Computed values

Mg2Ga2SeS4 (P-3m1) was studied in the RPA on parting layers (on PBEsol's orbitals, with r2SCAN+rVV10's spacing and relaxation), where its exfoliation energy in the random phase approximation equals 13.4 meV/Å^2.